{"compound": "Fe3CoSi4", "space_group": "R3, rhombohedral", "system": "(01-12) surface, terminated by Si over FeSi and Fe and, on the other side, terminated by Si over FeSi and Co", "method": "r2SCAN", "mean surface energy [J/m²]": 2.16, "mean tensile surface stress averaged over directions [N/m]": 1.6}
{"compound": "Co8IrS8", "space_group": "Fm-3m", "method": "r2SCAN", "interband ε2 (0.5 eV)": 52, "interband ε2 (0.75 eV)": 37, "interband ε2 (1 eV)": 30, "interband ε2 (1.25 eV)": 21, "interband ε2 (1.5 eV)": 20, "interband ε2 (2 eV)": 28}
{"compound": "Na5Nd4Ge4O16F", "space_group": "I-4, tetragonal", "method": "r2SCAN", "electronic permittivity": 3.19, "ionic permittivity": 9.71, "refractive index": 1.79, "birefringence": 0.027, "reflectance below the gap": 0.079, "electronic polarisability [Å³ per formula unit]": 41.5}
{"compound": "CuSnIrS4", "space_group": "Imma, orthorhombic", "system": "(100) surface, terminated by S over CuIrS2, from the bulk band edges", "method": "HSE06", "surface electron affinity [eV]": 4.83}
{"compound": "PbSeS", "space_group": "P21212", "system": "2 + 2 superlattice", "method": "rSCAN", "median energy of the optical transitions [eV]": 3.632}
{"compound": "Ni2SnSe3", "space_group": "R-3m, rhombohedral", "method": "r²SCAN+rVV10", "states at the Fermi level per eV per atom of its element (Ni 3d)": 0.46, "states at the Fermi level per eV per atom of its element (Sn 5s)": 0.037, "states at the Fermi level per eV per atom of its element (Sn 5p)": 0.50, "states at the Fermi level per eV per atom of its element (Se 4p)": 0.29}
{"compound": "Ca2V2O7", "space_group": "P-1", "system": "(100) surface", "method": "r2SCAN", "surface energy [J/m2]": 0.49}
{"compound": "Cu2ZnOsO6", "space_group": "C2/c, monoclinic", "method": "r²SCAN+U", "electrons per atom (filled shells, O 2p)": 4.9, "band centre from the valence band top (filled shells, O 2p) [eV]": -4.13}
{"compound": "SrAlSi5O2N7", "space_group": "P1, triclinic", "system": "electron carriers", "method": "r²SCAN + spin-orbit coupling", "highest power factor over relaxation time (300 K) [×10¹⁰ W/(m K² s)]": 2.8, "highest power factor over relaxation time (600 K) [×10¹⁰ W/(m K² s)]": 7.7, "highest power factor over relaxation time (900 K) [×10¹⁰ W/(m K² s)]": 14}
{"compound": "MnPt6Zn", "space_group": "P4/mmm, tetragonal", "method": "SevenNet-0 (machine-learned potential)", "volume [Å³/atom]": 15.3}
{"compound": "Sr2MgAg3Al4", "space_group": "P-4m2, tetragonal", "method": "r2SCAN", "electrons per atom (filled shells, Ag 4d)": 9.8, "band centre from the Fermi level (filled shells, Ag 4d) [eV]": -5.38, "electrons per atom (filled shells, Al 3p)": 2.7, "band centre from the Fermi level (filled shells, Al 3p) [eV]": -2.09}
{"compound": "Fe2Co2Ni2GaAl", "space_group": "P-4m2, tetragonal", "method": "r2SCAN", "states at the Fermi level [per eV per atom]": 0.46}
{"compound": "Ti6SiC4", "space_group": "Cmcm, orthorhombic", "method": "r2SCAN", "permittivity at 633 nm (ε1)": 9.5, "permittivity at 633 nm (ε2)": 22}
{"compound": "Mg2MnVO6", "space_group": "P1, triclinic", "method": "r²SCAN+U", "bulk over shear modulus": 1.79, "longitudinal sound speed [km/s]": 7.98, "transverse sound speed [km/s]": 4.52, "mean sound speed [km/s]": 5.02, "Debye temperature [K]": 695, "minimum lattice thermal conductivity [W/(m K)]": 2.0}
{"compound": "substitutional N impurity (Ge or Si site) at the SiO2/Si0.5Ge0.5(001) interface", "system": "1.62×10¹⁴ cm⁻²", "method": "HSE06", "remark": "another sort of site lies lower; energies inside the oxide are probably several eV too high; a lone dopant may differ; an idealized interface; this method failed its lab check", "energy relative to the main interface site (in place of Ge, in the interior of Si0.5Ge0.5) [eV]": 1.50, "energy relative to the main interface site (in place of Ge, in the second atomic layer of Si0.5Ge0.5) [eV]": 0.00, "energy relative to the main interface site (in place of O, in the interface) [eV]": -0.96, "energy relative to the main interface site (in place of Si, in the interior of SiO2) [eV]": 12.21}
{"compound": "ThN (111)/YOF (0001)", "method": "r²SCAN+rVV10 with HSE06 band edges", "remark": "this method failed a lab check: a barrier's change between two metals on one substrate", "electron barrier [eV]": 3.22, "hole barrier [eV]": 3.44}
{"compound": "NbVIr10", "space_group": "C2/m, monoclinic", "method": "PET-MAD-S 1.6 (machine-learned potential)", "volume [Å³/atom]": 14.4}
{"compound": "CaHfV2O8", "space_group": "I-4m2, tetragonal", "method": "r2SCAN", "powder d [pm/V]": 1.78, "largest d with pump and harmonic polarised alike [pm/V]": 2.43, "Miller ratio [pm/V]": 0.049}
{"compound": "Y3CoGa3", "space_group": "C2/m", "method": "r2SCAN", "bulk modulus [GPa]": 74}
{"compound": "K2InTe2", "space_group": "Cmc2_1, orthorhombic", "method": "r²SCAN+rVV10", "plasma frequency [eV]": 2.73, "rms Fermi velocity [×10⁵ m/s]": 9.87, "resistivity times mean free path [×10⁻¹⁶ Ω m²]": 64.9, "lowest plasma frequency [eV]": 0.20, "highest plasma frequency [eV]": 4.71, "resistivity times mean free path along best axis [×10⁻¹⁶ Ω m²]": 21.8}
{"compound": "K2CrCl6", "space_group": "Fm-3m, cubic", "method": "HSE06", "computed least direct gap [eV]": 1.22}
{"compound": "GeS (100)/InAs (110) heterostructure", "method": "r²SCAN+rVV10 with HSE06 band edges", "valence offset (film less substrate) [eV]": 0.04, "conduction offset (film less substrate) [eV]": 1.44}
{"compound": "AlNb3(AsO4)6", "space_group": "R3, rhombohedral", "method": "r2SCAN", "r2SCAN gap without the coupling [eV]": 3.73}
{"compound": "TiSnO4", "space_group": "I-4m2, tetragonal", "system": "+4.5% (001) biaxial strain", "method": "HSE06+BSE", "binding energy of the lowest direct exciton [eV]": 0.702, "energy of the lowest bright exciton [eV]": 3.385, "refractive index at 589 nm with excitons": 2.329}